Simulation summary

r2SCAN+rVV10 shifted to the HSE06 gap predicts that LiZnI3 (space group P-1) has a principal index of refraction at λ = 589 nm with vibration direction 33° from c of 1.98, a principal refractive index at 589 nm (31° from a) of 2.01 and a n(589 nm) at 46° from the b axis of 2.04.
r2SCAN+U shifted to the HSE06 gap predicts that Mo2YF11 (space group Ibam, orthorhombic) has a RI at 589 nm (along a) of 1.67, a b-axis refractive index at 589 nm of 1.67 and an index of refraction for c-polarized light (589 nm) of 1.63.
r2SCAN+U shifted to the HSE06 gap predicts that TaMnCa2O6 (space group P-1, triclinic) has a principal index of refraction at λ = 589 nm with vibration direction 60° from c of 2.05, a principal refractive index at 589 nm (16° from a) of 2.14 and a n(589 nm) at 23° from the b axis of 2.16.
r2SCAN shifted to the HSE06 gap gives Li4GeO4 (space group Cmcm) a RI at 589 nm (along a) of 1.69, a b-axis refractive index at 589 nm of 1.65 and an index of refraction for c-polarized light (589 nm) of 1.67.
r2SCAN+rVV10 shifted to the HSE06 gap gives Y2GeCl8 (space group C2/m, monoclinic) a principal index of refraction at λ = 589 nm with vibration direction 37° from c of 1.95, a b-axis refractive index at 589 nm of 2.08 and a principal refractive index at 589 nm (40° from a) of 2.09.
r2SCAN shifted to the HSE06 gap with spin–orbit coupling predicts that K3Ca2PaTe6 (space group C2/m) has a refractive index at 589 nm normal to the ab plane of 2.51, a b-axis refractive index at 589 nm of 2.72 and a RI at 589 nm (along a) of 2.72.
r2SCAN+rVV10 shifted to the HSE06 gap gives Ba3PN (space group Pmc21) a RI at 589 nm (along a) of 3.12, a b-axis refractive index at 589 nm of 3.20 and an index of refraction for c-polarized light (589 nm) of 3.14.
r2SCAN+rVV10 shifted to the HSE06 gap gives AgCs2Cl2F2 (space group Cmce, orthorhombic) a RI at 589 nm (along a) of 1.97, a b-axis refractive index at 589 nm of 1.85 and an index of refraction for c-polarized light (589 nm) of 1.85.
r2SCAN shifted to the HSE06 gap with spin–orbit coupling gives Pb3SI3Br (space group P2_1/m, monoclinic) a principal index of refraction at λ = 589 nm with vibration direction 15° from c of 2.93, a principal refractive index at 589 nm (24° from a) of 3.09 and a b-axis refractive index at 589 nm of 3.13.
r2SCAN shifted to the HSE06 gap gives CeGdS3 (space group Pnma) a RI at 589 nm (along a) of 2.70, a b-axis refractive index at 589 nm of 2.56 and an index of refraction for c-polarized light (589 nm) of 2.68.
r2SCAN+rVV10 shifted to the HSE06 gap gives Bi2DyRb3Te6 (space group C2/m, monoclinic) a refractive index at 589 nm normal to the ab plane of 3.14, a RI at 589 nm (along a) of 3.95 and a b-axis refractive index at 589 nm of 3.96.
r2SCAN+rVV10 shifted to the HSE06 gap gives OsO2F3 (space group Pc, monoclinic) a refractive index at 589 nm for light polarized almost perpendicular to the bc plane of 2.15, a principal index of refraction at λ = 589 nm with vibration direction 6° from c of 2.28 and a b-axis refractive index at 589 nm of 2.31.
r2SCAN shifted to the HSE06 gap predicts that Sr3As2O8 (space group P2_1/c, monoclinic) has an index of refraction at 589 nm almost perpendicular to the ab-plane of 1.63, a principal refractive index at 589 nm (8° from a) of 1.65 and a b-axis refractive index at 589 nm of 1.66.
r2SCAN+U shifted to the HSE06 gap predicts that NaFe2HP2O8 (space group P-1, triclinic) has a principal index of refraction at λ = 589 nm with vibration direction 14° from c of 1.59, a principal refractive index at 589 nm (29° from a) of 1.60 and a n(589 nm) at 49° from the b axis of 1.62.
r2SCAN+rVV10 shifted to the HSE06 gap gives Sc2GeI2 (space group R-3m, rhombohedral) a refractive index at 589 nm (E ⊥ c) of 1.70 and an index of refraction for c-polarized light (589 nm) of 3.50.
r2SCAN+U shifted to the HSE06 gap gives VScMgO4 (space group C2/m, monoclinic) a principal index of refraction at λ = 589 nm with vibration direction 46° from c of 1.96, a principal refractive index at 589 nm (11° from a) of 1.96 and a b-axis refractive index at 589 nm of 2.13.
r2SCAN+rVV10 shifted to the HSE06 gap gives C17H17BrN2 (space group P-1) a principal refractive index at 589 nm (32° from a) of 1.77, a n(589 nm) at 38° from the b axis of 1.86 and a principal index of refraction at λ = 589 nm with vibration direction 14° from c of 1.88.
r2SCAN shifted to the HSE06 gap gives InHgCsF6 (space group Imma, orthorhombic) a RI at 589 nm (along a) of 1.54, a b-axis refractive index at 589 nm of 1.53 and an index of refraction for c-polarized light (589 nm) of 1.53.
r2SCAN shifted to the HSE06 gap gives TmPaGe2O8 (space group I-4m2) a refractive index at 589 nm (E ⊥ c) of 1.93 and an index of refraction for c-polarized light (589 nm) of 2.02.
r2SCAN+rVV10 shifted to the HSE06 gap predicts that Ga2SbSe4 (space group P4/nnc) has a refractive index at 589 nm (E ⊥ c) of 3.43 and an index of refraction for c-polarized light (589 nm) of 3.10.
r2SCAN+rVV10 shifted to the HSE06 gap gives PdAs2F12 (space group P-1, triclinic) a principal index of refraction at λ = 589 nm with vibration direction 28° from c of 1.50, a principal refractive index at 589 nm (30° from a) of 1.57 and a n(589 nm) at 56° from the b axis of 1.60.
r2SCAN shifted to the HSE06 gap with spin–orbit coupling gives Al2Bi2Ag2S3Cl8 (space group P-62c, hexagonal) a refractive index at 589 nm (E ⊥ c) of 2.48 and an index of refraction for c-polarized light (589 nm) of 2.14.
r2SCAN+U shifted to the HSE06 gap predicts that CsNiRhF6 (space group P312) has a refractive index at 589 nm (E ⊥ c) of 1.55 and an index of refraction for c-polarized light (589 nm) of 1.52.
r2SCAN+rVV10 shifted to the HSE06 gap gives LiH3S2 (space group C2/m, monoclinic) a principal index of refraction at λ = 589 nm with vibration direction 16° from c of 1.69, a b-axis refractive index at 589 nm of 1.83 and a principal refractive index at 589 nm (35° from a) of 1.86.